formula	space group	functional	result
W2Mo	I4/mmm	GGA-PBEsol	unit cell volume 93.44 Å³; number of atoms in the cell 6
trigonal SrGdAu2Ga2	P-3m1	HSE	unit cell volume (6 atoms) 140.2 Å³; volume per atom 23.37 Å³
tetragonal MgScTa	I4mm	MS0	unit cell volume (Z = 2) 124.3 Å³
Sr4TiTa3O12	Im-3m	r²SCAN	unit cell volume (40 atoms) 514.0 Å³
orthorhombic CdSn2As2	F222	r2SCAN+rVV10	unit cell volume 3520 Å³; number of atoms in the cell 120
orthorhombic CsAuO2	Immm	r²SCAN	unit cell volume 395.4 Å³; number of atoms in the cell 16
trigonal Li3DyP2	P-3m1	r²SCAN	unit cell volume (6 atoms) 96.18 Å³
triclinic NbAsS5	P-1	r2SCAN+rVV10	unit cell volume (28 atoms) 639.2 Å³
orthorhombic TaNbC2	Pmma	GGA-PBE	unit cell volume (8 atoms) 105.6 Å³
cubic NbIrCoAl	F-43m	GGA-PBEsol	unit cell volume 225.5 Å³; number of atoms in the cell 16
cubic Zn2Ge	Fm-3m	WC	unit cell volume (12 atoms) 208.9 Å³
LiBa3Zn5	Fdd2	r²SCAN	unit cell volume 2115 Å³; number of formula units Z 8; volume per atom 29.37 Å³
orthorhombic Y3Ga4	Immm	GGA-PBE	unit cell volume 321.3 Å³; number of formula units Z 2
tetragonal NiCu4Ag4	I4/mmm	PET-OMat-S (machine-learned potential)	unit cell volume 258.5 Å³; number of atoms in the cell 18
rhombohedral SbBiSeTe2	R3m	PET-OMat-S+D3(BJ) (machine-learned potential)	unit cell volume (hexagonal axes) 459.1 Å³; number of formula units Z 3; volume per atom 30.61 Å³
tetragonal CuMg15O16	I4/mmm	r2SCAN+U	unit cell volume (Z = 2) 595.8 Å³